- Ga3AlSb3As (space group Pm): r2SCAN highest zone-centre vibration of the computed cell 334.3 cm⁻¹, energy of mixing from Ga3AlAs4 and Ga3AlSb4 in the Pm structure 34.71 meV/atom
- monoclinic ordered Cd0.25Hg0.5Zn0.25Te0.75S0.25 (space group No. 6): r2SCAN highest zone-centre vibration of the computed cell 257.4 cm⁻¹, energy of mixing from CdHg2ZnTe4 and CdHg2ZnS4 in the Amm2 structure 31.83 meV/atom